DFT results

compound & space group & method & remark & result \\
\hline
Y4AlN3 & P63/mmc & r2SCAN meta-GGA & metallic, and in good metals electrons carry most of the heat & Pugh's ratio B/G 1.45; vl 6.75 km/s; shear wave velocity 4.05 km/s; average sound velocity 4.48 km/s; Debye temperature 514 K; minimum phonon thermal conductivity 1.2 W/(m K) \\
AmOBr3 & C2/m, #12 & r2SCAN+rVV10 & - & absolute value of the spin moment μS at the Am site (SOC included) 4.35 μ_B; absolute value of the spin moment μS at the O site (SOC included) 0.23 μ_B; total spin magnetic moment with spin-orbit coupling 3.91 μB per formula unit \\